Calculated properties

vdW-DF-C09 run on Pt6CuSb (Fm-3m) finished: volume of the conventional unit cell = 495.2 Å³, number of atoms in the cell = 32, volume per atom = 15.48 Å³
MACE-MPA-0 (machine-learned potential) run on monoclinic Pt4SiGe3 (Pm, monoclinic) finished: volume of the conventional unit cell = 130.9 Å³, number of formula units Z = 1
PET-OMat-S (machine-learned potential) run on tetragonal GaAlP2 (P-4m2, tetragonal) finished: volume of the conventional unit cell (4 atoms) = 83.52 Å³, volume per atom = 20.88 Å³
r²SCAN run on cubic Y3AsN4 (I-43m, cubic) finished: volume of the conventional unit cell (Z = 8) = 922.9 Å³, volume per atom = 14.42 Å³
r²SCAN run on MgZrN2 (P3m1) finished: volume of the conventional unit cell = 50.80 Å³, number of atoms in the cell = 4
r2SCAN+rVV10 run on monoclinic Mg5CuCl12 (C2/m, monoclinic) finished: volume of the conventional unit cell = 786.6 Å³, number of formula units Z = 2
GGA-PBEsol run on monoclinic Ti2HfMg3N6 (C2/m, monoclinic) finished: volume of the conventional unit cell = 244.1 Å³, number of atoms in the cell = 24
PET-OMAD-S (machine-learned potential) run on trigonal MoHf2SiC4 (P3m1, trigonal) finished: volume of the conventional unit cell (Z = 1) = 108.4 Å³
rVV10 run on trigonal BiZnP (P3m1, trigonal) finished: volume of the conventional unit cell = 67.70 Å³, number of atoms in the cell = 3
r²SCAN run on tetragonal PdMnSrAs2 (P4/mmm, tetragonal) finished: volume of the conventional unit cell = 426.0 Å³, number of atoms in the cell = 20
r²SCAN run on orthorhombic Cu3LiO2 (Ibam, orthorhombic) finished: volume of the conventional unit cell = 262.6 Å³, number of formula units Z = 4
LDA run on monoclinic BiSb3Te6 (Cm, monoclinic) finished: volume of the conventional unit cell = 639.5 Å³, number of atoms in the cell = 20, volume per atom = 31.97 Å³
GGA-PBEsol run on cubic TlScCs2Cl6 (Fm-3m, cubic) finished: volume of the conventional unit cell = 1307 Å³, number of atoms in the cell = 40
r2SCAN-L run on monoclinic Re4NbTa2 (C2/m, monoclinic) finished: volume of the conventional unit cell (Z = 2) = 225.8 Å³
PET-OMAD-S (machine-learned potential) run on trigonal MoTiHfN3 (P3m1, trigonal) finished: volume of the conventional unit cell (6 atoms) = 61.47 Å³
HSE06 run on AlSbO3 (Pcca) finished: volume of the conventional unit cell = 256.0 Å³, number of atoms in the cell = 20
GGA-PBE run on In4Al2P3As3 (P3m1) finished: volume of the conventional unit cell (Z = 1) = 311.1 Å³
MACE-MPA-0+D3(BJ) (machine-learned potential) run on rhombohedral CoAgO2 (R-3m, rhombohedral) finished: volume of the conventional unit cell (hexagonal axes, 12 atoms) = 128.6 Å³
r²SCAN run on rhombohedral InPbBr3 (R3c, rhombohedral) finished: volume of the conventional unit cell (hexagonal axes) = 1159 Å³, number of formula units Z = 6, volume per atom = 38.64 Å³
HSE06 run on rhombohedral Hf2BSe (R3m, rhombohedral) finished: volume of the conventional unit cell (hexagonal axes, Z = 3) = 203.1 Å³, volume per atom = 16.92 Å³
HSE06 run on cubic NbAlSr2O6 (Fm-3m, cubic) finished: volume of the conventional unit cell (40 atoms) = 469.5 Å³
GGA-PBEsol run on chalcopyrite AlAgTe2 finished: volume of the conventional unit cell (16 atoms) = 478.2 Å³
HSE06 run on rhombohedral SnLa2SrO6 (R3, rhombohedral) finished: volume of the conventional unit cell (hexagonal axes, Z = 3) = 472.8 Å³
r²SCAN run on monoclinic Sr2Ge3Se8 (C2/m, monoclinic) finished: volume of the conventional unit cell = 703.5 Å³, number of formula units Z = 2
AM05 run on rutile WO2 (P4_2/mnm, tetragonal) finished: volume of the conventional unit cell (Z = 2) = 65.80 Å³
TM run on tetragonal RuYLa2Ca (P4/mmm, tetragonal) finished: volume of the conventional unit cell (5 atoms) = 170.8 Å³
r²SCAN run on orthorhombic Al2CaSe4 (Cccm, orthorhombic) finished: volume of the conventional unit cell (28 atoms) = 711.8 Å³
GGA-PBE run on hexagonal Au3Sr (P6_3/mmc, hexagonal) finished: volume of the conventional unit cell = 189.7 Å³, number of formula units Z = 2
GFN1-xTB (tight binding) run on SnGe (P63mc) finished: volume of the conventional unit cell = 113.1 Å³, number of atoms in the cell = 4
LDA run on cubic MoMgSrCaO6 (F-43m, cubic) finished: volume of the conventional unit cell (Z = 4) = 466.4 Å³
PET-OMat-S (machine-learned potential) run on monoclinic Co7Nb2 (C2/m, monoclinic) finished: volume of the conventional unit cell = 216.7 Å³, number of formula units Z = 2
HSE06 run on trigonal Rh2Al4O9 (P-3c1, trigonal) finished: volume of the conventional unit cell (Z = 2) = 274.2 Å³